orthorhombic aluminium oxyfluoride (space group Pmn21) by DFT (r2SCAN) => total spin moment per formula unit 0.00 μB
Mn2VF6 (space group P42/m) by r²SCAN+U => total spin moment per formula unit 0.00 μB
As16S17 (space group P2) by r²SCAN+rVV10 => total spin moment per formula unit 0.00 μB
orthorhombic Y6RuIn2 (space group Pmm2) by DFT (r2SCAN) => total spin moment per formula unit 2.03 μB
monoclinic RuCo4 (space group C2/m) by DFT (r2SCAN) (remark: another spin order may be lower) => total spin moment per formula unit 8.13 μB
hexagonal Pr2Cu2GeSn (space group P-6m2) by DFT (PBEsol) (remark: another spin order may be lower) => total spin moment per formula unit 4.22 μB
rhombohedral BaSrGa6Te8 (space group R-3m) by r²SCAN+rVV10 => total spin moment per formula unit 0.00 μB
orthorhombic LaYFe2O6 (space group Pmc21) by DFT (r2SCAN) => total spin moment per formula unit 0.00 μB
monoclinic CdZn3O4 (space group P21) by r²SCAN+rVV10 => total spin moment per formula unit 0.00 μB
monoclinic Li7Sn3 (space group P21/m) by DFT (r2SCAN) => total spin moment per formula unit 0.00 μB
tetragonal Al4Si3O12 (space group I-42d) by hybrid DFT (HSE06) => total spin moment per formula unit 0.00 μB
rhombohedral bismuth(III) telluride (space group R-3m) by vdW-DF-cx => total spin moment per formula unit 0.00 μB
FeNi5Te6 (space group R-3) by DFT (r2SCAN) (remark: doubtful; another spin order may be lower) => total spin moment per formula unit 2.24 μB
rhombohedral Lu3SbS6 (space group R3) by r²SCAN+rVV10 => total spin moment per formula unit 0.00 μB
orthorhombic WRuP (space group Pnma) by DFT (r2SCAN) => total spin moment per formula unit 0.00 μB
triclinic Sr4BiZrV6O22 (space group P1) by DFT (r2SCAN) (remark: the magnetic order is undecided) => total spin moment per formula unit 1.00 μB